{"compound": "cubic Ba2HfTiO6 (barium hafnium titanium oxide)", "space_group": "Fm-3m", "method": "r2SCAN", "formation energy [eV per atom]": -3.53}